r²SCAN predicts that NbU₂ [P6/mmm] has a net moment per formula unit of 0.00 μB.

r²SCAN gives CuSrTi [I4/mmm] a total magnetic moment per formula unit of 0.2 μB.

r²SCAN predicts that MgRh₄WY₃ [I4mm] has a magnetic moment of 0.00 μB per formula unit.

HSEsol predicts that F₂MgMn₂Na₂P₂ [I4/mmm] has a net magnetic moment per formula unit of 0.00 μB.

optB86b-vdW gives FePd₃ [R-3m] a magnetic moment of 3.78 μB/formula unit.

r²SCAN gives Ag₆F₁₂Rh [R-3] a net moment per formula unit of 3.00 μB.

r²SCAN gives LiPtZn₂ [Fm-3m] a total magnetic moment of 0.00 μB per formula unit.

r²SCAN predicts that Mn₃Se₂ [P4mm] (remark: another spin order may be lower) has a net magnetic moment per formula unit of 13.04 μB.

r²SCAN gives Au₄Cd₃Mn [I4/mmm] (remark: another spin order may be lower) a total magnetic moment of 4.28 μB/formula unit.

r2SCAN+rVV10 gives Hf₂S₆Ti [P-31m] a magnetic moment of 0.00 μB per formula unit.

HSE predicts that Ca₆HI₂N₃ [P-3m1] has a magnetic moment of 0.00 μB per formula unit.

rev-vdW-DF2 predicts that NbTe₃ [Cmcm] has a magnetic moment per formula unit of 0.00 μB.

r2SCAN+rVV10 predicts that FeS₅Y₂ [P2₁] has a total spin moment per formula unit of 0.00 μB.

r2SCAN+rVV10 predicts that CdSb₂ [Pna2₁] has a net moment of 0.00 μB/formula unit.

r2SCAN+U+rVV10 predicts that K2Cu2MnBr6 [C2/m] has a magnetic moment of 0.00 μB/formula unit.

r²SCAN gives AuRhTa₆ [Pm-3] a total spin moment per formula unit of 0.00 μB.

r²SCAN gives F₈Mg₃Na₂ [C2/m] a net magnetic moment of 0.00 μB per formula unit.

MGGAC gives KBaAgVSe4 [I-4] (remark: another spin order may be lower) a net magnetic moment of 1.00 μB per formula unit.

r2SCAN+rVV10 predicts that NiSiSr [Pnma] has a magnetic moment of 0.00 μB/formula unit.

DFT-LDA predicts that Ba₂O₆RuTa [Fm-3m] has a net magnetic moment of 0.52 μB/formula unit.

r²SCAN predicts that C₂Ta₃Ti [Pm] has a net moment of 0.00 μB/formula unit.

r2SCAN+rVV10 predicts that Zr4VCN4 [I4mm] (remark: another spin order may be lower) has a total magnetic moment of 2.14 μB per formula unit.

r²SCAN predicts that anti-La2O3-type Mg₃N₂ has a magnetic moment per formula unit of 0.00 μB.

r2SCAN+rVV10 predicts that AsRhSb [P2₁/c] has a net magnetic moment of 0.00 μB/formula unit.

TM predicts that CoPdRu [P3m1] (remark: another spin order may be lower) has a magnetic moment per formula unit of 2.03 μB.

HSE predicts that KTlF4 [P3121] has a total spin moment of 0.00 μB per formula unit.

r2SCAN+D4 gives ClH₅Si₂ [Cmc2₁] a magnetic moment per formula unit of 0.00 μB.

r2SCAN+rVV10 predicts that CsCl-type CaCd has a magnetic moment per formula unit of 0.00 μB.

r²SCAN gives Ca₄Ir₆O₁₉ [I23] a total magnetic moment of 0.00 μB per formula unit.

r²SCAN predicts that GdFe3CoB [P6/mmm] has a net magnetic moment of 1.04 μB per formula unit.

r2SCAN+D4 gives Ta4TeSe7S [P3m1] a magnetic moment of 0.00 μB per formula unit.

r2SCAN+rVV10 gives F₃MgTl [Fd-3m] a total magnetic moment of 0.00 μB per formula unit.